crystal, symmetry, theory, calculated band-gap energy [eV]
Li6BBiN2, No. 65, HSE06, 0.90